Computed values

HSE06 + SOC predicts that holes in tetragonal Ca4 S1 Sb2 (I-42d) has a Seebeck coefficient S at T = 900 K and doping concentration 1e+18 cm⁻³ of 577 uV/K, a Seebeck coefficient S at T = 900 K and doping concentration 1e+19 cm⁻³ of 381 uV/K, a Seebeck coefficient S at T = 900 K and doping concentration 1e+20 cm⁻³ of 205 uV/K and a Seebeck coefficient S at T = 900 K and doping concentration 1e+21 cm⁻³ of 73 uV/K.